DFT results

r²SCAN+rVV10 run on pyrite-type SnO2 (Pa-3) finished: unit cell volume = 131.8 Å³, number of atoms in the cell = 12
r2SCAN run on RbTaTeO6 (No. 163) finished: unit cell volume (Z = 2) = 306.0 Å³, volume per atom = 17.00 Å³
r2SCAN run on RbK4CuAs2 (No. 166) finished: unit cell volume (hexagonal axes, Z = 3) = 753.4 Å³, volume per atom = 31.39 Å³
r²SCAN+rVV10 run on NaErCl4 (No. 13) finished: unit cell volume = 314.0 Å³, number of atoms in the cell = 12, volume per atom = 26.17 Å³